Compound  Space group  Method  Result
Co₂Ag₂CuRu  C2/m  r2SCAN meta-GGA  density 9.857 g/cm³; mean distance to the nearest neighbour 2.526 Å; lattice constant a 9.513 Å; lattice constant b 5.371 Å; lattice constant c 8.032 Å; β of the conventional cell 125.1 °
KInBr₃  P3̄  r2SCAN+rVV10  elastic constant (C15) -1.8 GPa